First-principles data

phonons alone in r²SCAN, at 300 K predicts that rock-salt CNb (space group Fm-3m) has an electronic mean free path ℓ at T = 300 K calculated with r²SCAN of 3.2 nm.